First-principles data

Crystal; Space group; Functional; S_vib(50 K) [J/(mol K)]; S_vib(100 K) [J/(mol K)]; S_vib(200 K) [J/(mol K)]; S_vib(298 K) [J/(mol K)]; S_vib(600 K) [J/(mol K)]; S_vib(1000 K) [J/(mol K)]
monoclinic VYF7; P2_1/c, #14; r²SCAN+U; 14.4; 54.9; 140.4; 208.8; 350.1; 460.8
hexagonal InMnLa3S7; P6_3, #173; r²SCAN; 47; 139; 294; 402; 604; 755
Y4OsBr4; C2/c; r²SCAN+rVV10; 46.8; 137.7; 270.9; 356.4; 510.3; 624.6
trigonal Zn4MgO5; P3m1, #156; r²SCAN; 14; 54; 135; 206; 358; 480